Er2O7Sn2 in No. 227; r2SCAN meta-GGA; ε∞: 4.01; vibrational part of the static dielectric constant: 15.2; n: 2.00; double refraction: 0.000; sub-gap reflectivity R: 0.111; optical polarizability: 16.5 Å³ per formula unit
AlO3Y in No. 167, +1.2% biaxial strain in the (0001) plane; HSE06+BSE; n(589 nm) with excitonic effects: 2.083; vs experiment: unstrained AlO3Y (Pnma): refractive index = 1.96
BaCsIO6Sr in No. 146; HSE06 hybrid DFT; theoretical smallest direct gap: 4.165 eV
interface of SrSnO3 with KTaO3 on a (001) GdScO3 substrate; a dielectric-dependent hybrid + spin-orbit coupling (remark: this method failed a lab check: barrier for electrons); conduction-band edge of the second layer above that of the first layer: -0.317 eV
CdCl6FeK2 in No. 2; r2SCAN+U+rVV10; me* at 8° from the ab-plane normal: 0.66 m0; me* at 8° from [1−10]: 0.69 m0; effective electron mass m*e (∥ [110]): 5.6 m0
AlGa5InP7 in No. 160; PET-MAD-S 1.6 (machine-learned potential); minimum optical phonon frequency ω_min at the Γ point (imaginary modes negative): 38.79 cm^-1
MnCdAl2 in I4/mmm; DFT-LDA (remark: not the ground state); minimum optical phonon frequency ω_min at the Γ point (imaginary modes negative): 107.0 cm^-1
Cu2Ga2Te3S in C2, S vacancy, in the growth that favours it most; r2SCAN+rVV10 with HSE06 band edges (remark: further charges may be stable); formation energy E_f of the defect with charge -2 for a Fermi level at the top of the valence band: 3.45 eV
Mo4O15Y2 in No. 14, Nb_Mo defect, site 4e at 0.12 0.1 0.16; r2SCAN with HSE06 band edges (remark: further charges may be stable); ZPL energy for electron capture by the 0 charge state: 3.24 eV; reorganization energy for electron capture by the q = 0 defect: 1.29 eV; mean phonon energy Eph for capture of an electron by the 0 charge state: 61 meV; HR factor S, lower limit (e⁻ capture, charge state 0): 21.1; classical activation energy for non-radiative electron capture by a centre of charge 0: 0.73 eV; PL peak position for radiative electron capture by the 0 charge state: 1.95 eV
MoIr on InAlAs2(110); r2SCAN with HSE06 band edges (remark: this method failed its lab check); Schottky barrier to the conduction band: 0.41 eV; Schottky barrier to the valence band: 0.95 eV
Br2Cl2I2Rb2Te in No. 12, -4.5% uniaxial strain along [010]; GLLB-SC (remark: doubtful); CBM effective mass: 0.59 m0
Ga4In2Mg3 in No. 15; r2SCAN meta-GGA; In 5s electron count per atom (filled states): 1.4; In 5s-band center vs. EF (occupied states): -4.91 eV; In 5p electron count per atom (filled states): 2.2; In 5p-band center vs. EF (occupied states): -3.46 eV; Ga 4s electron count per atom (filled states): 1.4; Ga 4s-band center vs. EF (occupied states): -5.77 eV
SrPt3P in P4/nmm; r2SCAN meta-GGA; ħω_p (intraband, unscreened): 3.66 eV; minimum unscreened ħω_p over polarizations: 3.46 eV; solar-weighted absorptance of an optically thick sample: 45 %; visible light transmittance of a 10 nm film: 21 %; ⟨ε2^inter⟩ (800–2500 nm): 27
Bi2Ca3O in No. 63; r2SCAN+rVV10; absorption cross section per particle volume (C_abs/V) for a small sphere immersed in water, 400 to 700 nm: 23 μm²/μm³; absorption cross section per particle volume (C_abs/V) for a small sphere immersed in water, 700 to 1350 nm: 11 μm²/μm³
NbSeTe, atomically thin sheet, two layers, turned 180°, Se over a hollow; rev-vdW-DF2; average DOS within approximately ±0.2 eV of the Fermi level: 1.009 states/eV per atom
CsCu2PRbSb in No. 164; SOGGA; enthalpy of formation: -0.05 eV/atom
Rb2Mg(CO3)2 in R-3m; r2SCAN shifted to the HSE06 gap; n(0): 1.60; ε∞: 2.57; optical constant n at 589 nm: 1.61; zero-frequency electronic birefringence Δn(0): 0.141; birefringence Δn at 589 nm: 0.149; νd: 73
GaAl4As5 in Cm; GFN1-xTB (tight binding); minimum optical phonon frequency ω_min at the Γ point (imaginary modes negative): 54.73 cm^-1
Ca2Ag9Zn3 in C222; r2SCAN meta-GGA; interband contribution to ε2 at 0.5 eV: 85; interband contribution to ε2 at 0.75 eV: 63; interband contribution to ε2 at 1 eV: 49; interband contribution to ε2 at 1.25 eV: 35; interband contribution to ε2 at 1.5 eV: 22; interband contribution to ε2 at 2 eV: 8.6
Ag2AuS6V3 in No. 189; r2SCAN meta-GGA (remark: The state that began with all its spins parallel has lost its moments, and lies 14 meV per spin above this order in r2SCAN, which is far less than parallel spins do in the model. So its spins don't follow the model, and none of these values can be relied on); asymptotic Curie temperature: -1160 K
MgHfB4 in Immm; r2SCAN meta-GGA; enthalpy of formation: -0.57 eV/atom
NbWSi4 in P4/mmm; r2SCAN meta-GGA; K0: 206 GPa
AlPSe3 in No. 12, V_Se[0] defect (next to 2 Al and 1 P), 30-atom cell; DFT-LDA (remark: doubtful: the moment doesn't fit the electron count, so bands are partly filled on this k-mesh); total magnetic moment per cell: 0.993 μ_B; maximum spin magnetic moment on a single atom: 0.224 μ_B
CeS in Fm-3m; DFT (PBE); lattice constant a: 5.688 Å; vs experiment: a = 5.79 Å (cubic)
Na3CrSiO4(CO3) in P21/m; r2SCAN+U; magnetization M: 0.00 μB/atom
AlIn2N4Sc in No. 65; WC; enthalpy of formation: -0.82 eV/atom
minrecordite C2CaO6Zn, Li_Ca defect; r2SCAN with HSE06 band edges (remark: further charges may be stable); ZPL energy for electron capture by the 0 charge state: 4.71 eV; reorganization energy for electron capture by the q = 0 defect: 1.41 eV; mean phonon energy Eph for capture of an electron by the 0 charge state: 85 meV; HR factor S, lower limit (e⁻ capture, charge state 0): 16.6; classical activation energy for non-radiative electron capture by a centre of charge 0: 1.93 eV; PL peak position for radiative electron capture by the 0 charge state: 3.30 eV
LaTe2S in Cmcm; r2SCAN+rVV10; Fermi-level density of states: 0.16 per eV per atom
F2NaO4SV in No. 14; r2SCAN+U; shear modulus G: 24 GPa; Young's modulus of elasticity: 57 GPa
R-3m LiRhO2(0001) on P63/mmc BN(0001); r2SCAN+rVV10; interfacial work of separation: 0.420 J/m^2; smallest cross-interface atomic separation: 2.43 Å; interfacial dipole: 0.135 eV
AlInP2(112) [zincblende (110)] on a CuAlSe2(110) substrate, lattice match 2; r2SCAN+rVV10 (remark: not checked against measurements); valence-band edge of the film above that of the substrate: -0.34 eV; conduction-band edge of the film above that of the substrate: -0.05 eV
rhombohedral As, atomically thin sheet, 4 layers; PET-OMat-S+D3(BJ) (machine-learned potential); cleavage energy Ecl: 0.83 J/m^2